Simulation summary

[GGA-PBEsol] indium gallium nitride InGaN₂ (P3m1, trigonal): lowest zone-centre optic mode frequency (negative when imaginary) = 105.8 1/cm, direction-averaged lattice contribution to the thermal conductivity at room temperature = 74.81 W/(m K), lattice contribution to the thermal conductivity normal to the c axis at room temperature = 79.97 W/(m K), c-axis lattice thermal conductivity at room temperature = 64.48 W/(m K), orientation-averaged phonon thermal conductivity at room temperature for isotopically pure material = 78.36 W/(m K)
[r2SCAN meta-GGA] yttrium carbide Y₂C (R3̄m, rhombohedral): lowest zone-centre optic mode frequency (negative when imaginary) = 129.2 1/cm
[MACE-MPA-0 (machine-learned potential)] hexagonal NbB₂, ε = +1% along [0001], all other strain components zero: lowest zone-centre optic mode frequency (negative when imaginary) = 347.0 1/cm
[GGA-PBEsol] hcp Ag, (0001) in-plane biaxial strain of +1%: lowest zone-centre optic mode frequency (negative when imaginary) = 75.62 1/cm, phonon-induced electrical resistivity parallel to the basal plane at room temperature = 2.214 μΩ cm, c-axis electron-phonon resistivity at room temperature = 1.999 μΩ cm, electron-phonon coupling constant λ = 0.173, 300 K electron mean free path = 41.19 nm [lab value: unstrained Ag (Fm-3m): resistivity 1.59 μΩ cm (bulk), electron–phonon coupling constant 0.13 (recommended thermodynamic lambda); unstrained Ag (fcc, Fm-3m): resistivity 1.6 μΩ cm (293 K)]
[EAM (force field)] hcp Mg (P6₃/mmc, hexagonal), +1.5% biaxial strain parallel to (0001), zero out-of-plane strain: lowest zone-centre optic mode frequency (negative when imaginary) = 110.7 1/cm
[GGA-PBE] AlB₂N₂P (I4̄m2, tetragonal): lowest zone-centre optic mode frequency (negative when imaginary) = 276.8 1/cm
[GGA-PBEsol] Al₂BAs₃ (P3m1, trigonal): lowest zone-centre optic mode frequency (negative when imaginary) = 61.28 1/cm, direction-averaged lattice contribution to the thermal conductivity at room temperature = 29.44 W/(m K), lattice contribution to the thermal conductivity normal to the c axis at room temperature = 31.85 W/(m K), c-axis lattice thermal conductivity at room temperature = 24.61 W/(m K), orientation-averaged phonon thermal conductivity at room temperature for isotopically pure material = 29.61 W/(m K)
[GGA-PBEsol] zircon-type LuVO₄ (I4₁/amd, tetragonal), at 9 GPa: lowest zone-centre optic mode frequency (negative when imaginary) = -39.35 1/cm